We ran r2SCAN+U+rVV10 on FeCr₂O₈(NO₂) (C2/m) and found that its zz component of the N electric-field-gradient tensor in its principal axis system is -0.22 ×10²¹ V/m², its asymmetry parameter η of the N EFG tensor is 0.82, its N quadrupolar coupling magnitude is 0.109 MHz and its highest zero-field quadrupole resonance frequency of the N nuclei is 0.104 MHz.
We ran r2SCAN meta-GGA on Ca3Co2Ge4 (C2/m) and found that its E_form is -0.50 eV/atom.
We ran r2SCAN+U on CuMn₂O₄ (Imma) and found that its E_form is -1.65 eV/atom.
We ran r2SCAN+rVV10 on BaMgTe2 (Pnma) and found that its crystallographic density D_x is 4.77 g/cm3, its energy relative to competing phases is 28 meV/atom and its cohesive energy is 3.81 eV/atom.
When Fm-3m ZrB12(111) on Fm-3m Au(111) is calculated with r2SCAN+rVV10, the work of separation is 2.85 J/m2, the minimum atom–atom distance between film and substrate is 2.16 Å and the contact potential difference Φ(ZrB₁₂) − Φ(Au) is 0.160 eV.
When CoNiRh (Imm2) is calculated with r2SCAN meta-GGA, the absorptive part of the interband relative permittivity at 0.5 eV is 103, the absorptive part of the interband relative permittivity at 0.75 eV is 73, the absorptive part of the interband relative permittivity at 1 eV is 56, the absorptive part of the interband relative permittivity at 1.25 eV is 47, the absorptive part of the interband relative permittivity at 1.5 eV is 38 and the absorptive part of the interband relative permittivity at 2 eV is 27.
When K₃TlMn₂Cl₉ (P-3m1) is calculated with r2SCAN+U+rVV10, the electronic density of states at the Fermi level N(E_F) is 0.076 per eV per atom.
We ran HSEsol on Pd₂B (Pnnm) (uniaxial strain ∥ [001]: +1%) and found that its electronic density of states near the Fermi level (within about 0.2 eV) is 0.203 states/eV per atom, its strain-induced change in total energy is 0.735 meV/atom and its σ (uniaxial, tension positive) is 1.620 GPa.
When K5In2SbTe4S4 (P-42m) is calculated with r2SCAN+rVV10, the net magnetization is 0.00 μ_B/atom.
We ran r2SCAN + spin-orbit coupling on Al₂GeO₄(OH)₂ (C2/c) and found that its E_g (r2SCAN+SOC) is 5.09 eV.
When Ca3AsP (P21/c) is calculated with r2SCAN+rVV10, the mean Bader effective charge Q_B of Ca is 1.39 e, the mean Bader effective charge Q_B of As is -2.10 e and the mean Bader effective charge Q_B of P is -2.08 e.
When SrRu₂IrGa₄ (R-3m) is calculated with r2SCAN meta-GGA, the zz component of the Sr electric-field-gradient tensor in its principal axis system is -1.74 ×10²¹ V/m², the asymmetry parameter η of the Sr EFG tensor is 0.00, the Sr quadrupolar coupling magnitude is 12.9 MHz, the highest zero-field quadrupole resonance frequency of the Sr nuclei is 2.14 MHz, the zz component of the Ru electric-field-gradient tensor in its principal axis system is 1.05 ×10²¹ V/m² and the asymmetry parameter η of the Ru EFG tensor is 0.00.
We ran r2SCAN+rVV10 on C₃H₁₁IN₂ (P2₁/c) and found that its E_above_hull is 58 meV/atom, its cohesive energy is 3.80 eV/atom, its crystallographic density D_x is 2.00 g/cm3 and its formation energy per atom including spin-orbit coupling is -0.278 eV/atom.
When C14 WBe₂ is calculated with r2SCAN meta-GGA, the mean atomic volume is 10.4 Å3/atom.
When La₃YO₆ (Ia-3) is calculated with r2SCAN meta-GGA, the bulk elastic modulus is 123 GPa.
When HfRuPdGa (I-4m2) is calculated with r2SCAN meta-GGA, the E_form is -0.69 eV/atom.
We ran r2SCAN meta-GGA on Cr₃PdB₃ (Cmcm) and found that its ω_p is 2.83 eV, its rms band velocity at the Fermi level is 3.01 ×10⁵ m/s, its resistivity–mean free path product (ρλ) is 19.1 ×10⁻¹⁶ Ω m², its ħω_p,min is 1.41 eV, its maximum plasma frequency is 4.16 eV and its resistivity scaling figure of merit ρλ for the best axis is 9.20 ×10⁻¹⁶ Ω m².
We ran r2SCAN+rVV10 with HSE06 band edges on the fcc Ni(100)/orthorhombic inverse perovskite Sr₃SiO(010) interface (remark: this method failed a lab check: a barrier's change between two metals on one substrate) and found that its barrier height Φ_Bn is 0.97 eV and its barrier height Φ_Bp is -0.28 eV.
We ran r2SCAN with HSE06 band edges on cobalt substituting for aluminum (CoAl) in Al₂Ge₂O₇ (C2/c) (growth conditions giving the lowest defect formation energy) (remark: further charges may be stable) and found that its E_f(q = -1, E_F = E_VBM) is 4.38 eV.
When Sm₂ScCoNiSi₃ (Cmc2₁) is calculated with r2SCAN meta-GGA, the E_form is -0.76 eV/atom.
When Lu₃Ir₃Ga₈ (Immm) is calculated with r2SCAN meta-GGA, the N(E_F) including spin-orbit coupling is 0.40 per eV per atom.
When hexagonal InGaO3 (P63/mmc) (-0.75% uniaxial strain along [11-20]) is calculated with GGA-PBEsol, the computed minimum direct band gap is 1.779 eV. In the lab, unstrained InGaO3 (β-Ga2O3 type, C2/m) shows a band gap of 3.3 eV (approximate).
When NiFeCl₆ (C2/m) is calculated with r2SCAN+U+rVV10, the effective mass of electrons in the layer plane is 3.7 m₀, the electron DOS effective mass is 5.7 m₀, the effective density of states in the conduction band at 300 K is 3.4e+20 per cm³, the separation between the lowest conduction band and the next one of the same spin is 2.29 eV, the energy separation to the opposite-spin conduction band minimum is 1.24 eV and the effective hole mass is 1.3 m₀.
We ran r2SCAN+U+rVV10 on NiMn5O12 (C2/m) and found that its opposite-spin valence band edge below the VBM is 0.20 eV and its opposite-spin conduction band edge above the CBM is 0.32 eV.
We ran r2SCAN meta-GGA on HfPt₂Al₃ (Pmc2₁) and found that its real part ε_1 of the complex permittivity for 633 nm light is -1.5 and its absorptive part ε_2 of the complex permittivity for 633 nm light is 23.
We ran HSE06 hybrid DFT on CsBiS2 (R3m) and found that its directionally averaged hole effective mass (harmonic mean) is 1.520 m₀.
We ran rev-vdW-DF2 on LiH (Fm-3m) and found that its a-axis lattice constant is 4.006 Å. As measured, it has a = 4.08 Å (NaCl type, 298 K).
We ran r2SCAN meta-GGA on Y5Rh4In (P4/mmm) and found that its number of electrons in occupied 5p states per In atom is 2.3 and its centre of gravity of the occupied In 5p states with respect to the Fermi energy is -2.12 eV.
We ran r2SCAN meta-GGA on Cd substituting for Sb (8-fold site) in SrMnSb2 (P4/nmm) (1 in 16) (remark: not the ground state) and found that its electronic density of states near the Fermi level (within about 0.4 eV) is 0.453 states/eV per atom, its spin polarization near E_F is -35.88 %, its net spin magnetic moment per cell is 38 Bohr magnetons and its largest single-site spin moment (m_max) is 4.447 Bohr magnetons.
When Hf₄ZnC₂P (P-6m2) is calculated with r2SCAN meta-GGA, the number of electrons in occupied 5d states per Hf atom is 3.0, the number of electrons in occupied 3d states per Zn atom is 9.9, the centre of gravity of the occupied Zn 3d states with respect to the Fermi energy is -6.90 eV, the number of electrons in occupied 2p states per C atom is 3.4, the centre of gravity of the occupied C 2p states with respect to the Fermi energy is -3.38 eV and the number of electrons in occupied 3p states per P atom is 3.8.
We ran r2SCAN meta-GGA on ThPuP₂ (R-3m) and found that its first-neighbor distance r(Pu–P) is 2.89 Å and its first-neighbor distance r(Th–P) is 2.92 Å.
When Li₄Sr₃P₄ (Immm) is calculated with r2SCAN meta-GGA, the zz component of the Li electric-field-gradient tensor in its principal axis system is 0.073 ×10²¹ V/m², the asymmetry parameter η of the Li EFG tensor is 0.63, the Li quadrupolar coupling magnitude is 0.071 MHz and the highest zero-field quadrupole resonance frequency of the Li nuclei is 0.038 MHz.